When Ga2CaSr2Ge2 [Immm, no. 71] is calculated with PET-OMat-S (machine-learned potential), the lowest zone-center optical phonon frequency (negative if imaginary) is 47.86 cm-1. When ZnLiRbF6 [P312, no. 149] is calculated with LDA, the lowest zone-center optical phonon frequency (negative if imaginary) is -31.96 cm-1. When MoNbSeTe3 [P3m1, no. 156] (under biaxial strain of +1.5% in the (0001) plane) is calculated with rVV10, the lowest zone-center optical phonon frequency (negative if imaginary) is 20.46 cm-1. When Ga2Mn2La [I4/mmm, no. 139] is calculated with GGA-PBEsol (remark: not the ground state), the lowest zone-center optical phonon frequency (negative if imaginary) is 112.5 cm-1. We ran PET-OMAD-S (machine-learned potential) on BiTlSTe [R3m, no. 160] and found that its lowest zone-center optical phonon frequency (negative if imaginary) is 45.46 cm-1. When Ga3ZnPt4Y2 [P-4m2, no. 115] is calculated with SevenNet-0 (machine-learned potential), the lowest zone-center optical phonon frequency (negative if imaginary) is 32.44 cm-1. When In2SeS [R3m, no. 160] is calculated with PET-OMat-S+D3(BJ) (machine-learned potential), the lowest zone-center optical phonon frequency (negative if imaginary) is 37.03 cm-1. We ran MACE-MPA-0 (machine-learned potential) on Nb2La5O12 [C2/m, no. 12] and found that its lowest zone-center optical phonon frequency (negative if imaginary) is 60.64 cm-1. When Sr2GaO4 [I4/mmm] is calculated with SevenNet-0 (machine-learned potential), the lowest zone-center optical phonon frequency (negative if imaginary) is 97.32 cm-1. When HfZn2O4 [C2/m, no. 12] is calculated with r2SCAN+D3(BJ)-ATM, the lowest zone-center optical phonon frequency (negative if imaginary) is 87.75 cm-1, the mean high-frequency relative permittivity is 3.924 and the static refractive index n(0) averaged over directions is 1.981. When Ba2SH2 [P-3m1, no. 164] (under 4.5 GPa pressure) is calculated with r²SCAN, the lowest zone-center optical phonon frequency (negative if imaginary) is 80.00 cm-1, the mean high-frequency relative permittivity is 4.101, the static refractive index n(0) averaged over directions is 2.025 and the birefringence Δn (ne − no) is 0.009. When ZnCdMg2O4 [Pm, no. 6] (+1.6% strain along [100], no Poisson relaxation) is calculated with GGA-PBEsol, the lowest zone-center optical phonon frequency (negative if imaginary) is 74.00 cm-1, the mean high-frequency relative permittivity is 4.098 and the static refractive index n(0) averaged over directions is 2.025. When BeLiAs [P6_3mc, no. 186] is calculated with GGA-PBEsol, the lowest zone-center optical phonon frequency (negative if imaginary) is 138.7 cm-1. When lithium hexafluoroarsenate(V) [R-3, no. 148] is calculated with PET-OMAD-S+D3(BJ) (machine-learned potential), the lowest zone-center optical phonon frequency (negative if imaginary) is 108.0 cm-1. When hexagonal Sb2Te (+3% biaxial (0001) strain at constant perpendicular cell length) is calculated with rVV10, the lowest zone-center optical phonon frequency (negative if imaginary) is 20.29 cm-1. We ran MACE-MPA-0 (machine-learned potential) on Ba2ScO3 [Immm] and found that its lowest zone-center optical phonon frequency (negative if imaginary) is 69.50 cm-1. We ran LDA on CdPb4Se2Te3 [R3m, no. 160] and found that its lowest zone-center optical phonon frequency (negative if imaginary) is 35.24 cm-1. We ran SevenNet-l3i5 (machine-learned potential) on Al4ScAs5 [I-4, no. 82] and found that its lowest zone-center optical phonon frequency (negative if imaginary) is 79.80 cm-1. When ZnAuTiMg [F-43m, no. 216] (fixed MgZrAuZn cell) is calculated with PBEsol+SOC, the lowest zone-center optical phonon frequency (negative if imaginary) is 79.44 cm-1. We ran r²SCAN on BiVSr3O8 [R3m, no. 160] and found that its lowest zone-center optical phonon frequency (negative if imaginary) is -171.0 cm-1, its mean high-frequency relative permittivity is 3.774 and its static refractive index n(0) averaged over directions is 1.943. When InHgPTe [R3m, no. 160] (under biaxial strain of +1.5% in the (10-10) plane) is calculated with GGA-PBEsol, the lowest zone-center optical phonon frequency (negative if imaginary) is 30.57 cm-1. We ran PBEsol+D3(BJ)-ATM on BeCdO2 [I-42d] and found that its lowest zone-center optical phonon frequency (negative if imaginary) is 118.2 cm-1, its mean high-frequency relative permittivity is 4.757, its static refractive index n(0) averaged over directions is 2.181 and its birefringence Δn (ne − no) is -0.018. We ran LDA on Ga2AgLiS4 [I-42m, no. 121] (+2.4% biaxial (001) strain at constant perpendicular cell length) and found that its lowest zone-center optical phonon frequency (negative if imaginary) is 64.91 cm-1. We ran GGA-PBEsol on SbAlF6 [R-3, no. 148] and found that its lowest zone-center optical phonon frequency (negative if imaginary) is 96.04 cm-1.